With RPBE, we obtain for Co3Ge2Hf3Si (space group P-6) (remark: another spin order may be lower) a magnetic moment per formula unit of 1.32 μB.
With PBE, we obtain for BeF5Rb3 (space group P-43m) a magnetic moment per formula unit of 0.00 μB.
Calculations on Ce3HfK3Se8 (space group R-3m) with r2SCAN+rVV10 yield a magnetic moment per formula unit of 3.0 μB.
With r2SCAN, we obtain for half-Heusler NiMnSb (space group F-43m) a magnetic moment per formula unit of 4.01 μB.
With r2SCANh, we obtain for ZnIn2Te4 (space group I-4) a magnetic moment per formula unit of 0.00 μB.
Calculations on GaP6N11 (space group Cm) with r2SCAN+rVV10 yield a magnetic moment per formula unit of 0.00 μB.
With r2SCAN, we obtain for Eu2FGaO3 (space group P4/nmm) a magnetic moment per formula unit of 13.99 μB.
With LDA, we obtain for YFe2Al10 (space group Cmcm) a magnetic moment per formula unit of 0.00 μB.
With r2SCAN, we obtain for full-Heusler NiRh2Sn a magnetic moment per formula unit of 1.24 μB.
With r2SCAN, we obtain for O6PtRbTe (space group P312) a magnetic moment per formula unit of 1.00 μB.
Calculations on La2SbI2 (space group P-3m1) with vdW-DF-cx yield a magnetic moment per formula unit of 0.00 μB.
Calculations on GaLi4Zn (space group Cmcm) with r2SCAN yield a magnetic moment per formula unit of 0.00 μB.
Calculations on LuMoO4 (space group C2/c) with r2SCAN+U yield a magnetic moment per formula unit of 0.00 μB.
Calculations on Mn3Pd5Sn2 (space group R-3m) with r2SCAN yield a magnetic moment per formula unit of 8.62 μB.
Calculations on CsNO2 (space group Amm2) with r2SCANh yield a magnetic moment per formula unit of 0.00 μB.
With r2SCAN, we obtain for B4MgRh3 (space group P63/m) a magnetic moment per formula unit of 0.00 μB.
Calculations on Mo4Nb5 (space group I4/mmm) with r2SCAN yield a magnetic moment per formula unit of 0.00 μB.
Calculations on La2NiSb (space group Pnma) with r2SCAN+rVV10 yield a magnetic moment per formula unit of 0.00 μB.
With r2SCAN, we obtain for TiAl2 (space group Fd-3m) a magnetic moment per formula unit of 0.00 μB.
With PBEsol, we obtain for Mn2P2Sr (space group P-3m1) (remark: other calculations of this phase find no net moment) a magnetic moment per formula unit of 3.54 μB.
With r2SCAN, we obtain for IrZr2 (space group Fd-3m) a magnetic moment per formula unit of 0.00 μB.
With r2SCAN, we obtain for Li3Be2ZnAs3 (space group P3m1) a magnetic moment per formula unit of 0.00 μB.
With PBE, we obtain for Ga2MnTi (space group Pmmm) (remark: another spin order may be lower) a magnetic moment per formula unit of 2.29 μB.
With r2SCAN, we obtain for CTi2Zr (space group Cmmm) a magnetic moment per formula unit of 0.00 μB.
Calculations on Nb3O7 (space group C2/m) with r2SCAN (remark: the magnetic order is undecided) yield a magnetic moment per formula unit of 0.64 μB.
Calculations on Ni2In-type MnNiSi with PBEsol+SOC (remark: other calculations of this phase find no net moment) yield a magnetic moment per formula unit of 2.33 μB.
With r2SCAN, we obtain for CoCs2F6 (space group I4/mmm) a magnetic moment per formula unit of 1.00 μB.
With r2SCAN, we obtain for AsBeK (space group Pnma) a magnetic moment per formula unit of 0.00 μB.
Calculations on AgAuCrPd (space group Pmmm) with PBEsol (remark: another spin order may be lower) yield a magnetic moment per formula unit of 4.12 μB.
Calculations on CoFeO2 (space group P3m1) with PBE (remark: another spin order may be lower) yield a magnetic moment per formula unit of 6.91 μB.
Calculations on Hf2Te6V (space group C2/m) with r2SCAN+D3(BJ) yield a magnetic moment per formula unit of 0.09 μB.
Calculations on CaNd2Os3Si9 (space group Fmm2) with r2SCAN (remark: 4f moments left out) yield a magnetic moment per formula unit of 0.00 μB.